DFT (r2SCAN) gives AlTi₂Nb₂N₅ in #139 a volume of the unit cell (Z = 2) of 197.2 Å³ and a volume per atom of 9.860 Å³.

DFT (r2SCAN) predicts that RbInGeCl₆ in #216 has a unit cell volume (36 atoms) of 966.6 Å³.

PET-OMat-S (machine-learned potential) gives IrAuSn₄ in #123 a cell volume of 143.1 Å³ and a number of atoms in the cell of 6.

Stillinger-Weber (force field) gives Cd₄Se₃Te in #8 a unit-cell volume of 466.8 Å³ and a number of formula units Z of 2.

DFT (r2SCAN) gives Ca3MgHf3ZrO12 in P41 a volume of the conventional unit cell (Z = 4) of 997.6 Å³ and a volume per atom of 12.47 Å³.

rev-vdW-DF2 gives CsKSnCl6 in F-43m a volume of the unit cell of 1067 Å³ and a number of atoms in the cell of 36.

MACE-MPA-0 (machine-learned potential) gives Rb2InScS4 in P2/m a unit cell volume (8 atoms) of 203.4 Å³.

r²SCAN+U gives CuCo₄O₅ in #2 a volume of the conventional unit cell (Z = 2) of 195.2 Å³ and a volume per atom of 9.760 Å³.

DFT (r2SCAN) gives BaMgTe2 in Cm a volume of the conventional unit cell (8 atoms) of 273.4 Å³.

r²SCAN+rVV10 predicts that SrAlSi in #187 has a cell volume of 74.04 Å³ and a number of formula units Z of 1.

PET-OMATPES (a learned potential that was trained on r²SCAN), at its own relaxed structure and not DFT's predicts that cotunnite-type PbBr2 in Pnma has a cell volume V of 378.6 Å³ and a number of atoms in the cell of 12.

BEEF-vdW gives InAl3P3As in Pmm2 a cell volume V of 182.9 Å³ and a number of formula units Z of 1.

PET-OMat-S (machine-learned potential) gives Pb4S2SeTe in Cmmm a unit cell volume (16 atoms) of 480.2 Å³ and a volume per atom of 30.02 Å³.

DFT (r2SCAN) gives Ba₂Sr₆RhIn in #225 a conventional cell volume (40 atoms) of 2029 Å³ and a volume per atom of 50.73 Å³.

DFT-PBEsol gives Sc₃GaN₄ in #65 a unit cell volume (16 atoms) of 173.5 Å³ and a volume per atom of 10.84 Å³.

MACE-MPA-0 (machine-learned potential) gives Al₅As₂PSb₂ in #5 a unit cell volume of 499.5 Å³, a number of formula units Z of 2 and a volume per atom of 24.97 Å³.